Calculated properties

When NiAg₈In₅ [Amm2] (external pressure of 20 GPa) is calculated with DFT (r2SCAN), the largest Ni–ligand distance in the first coordination shell is 2.940 angstrom and the ΔV/V_0 is -14.00 %.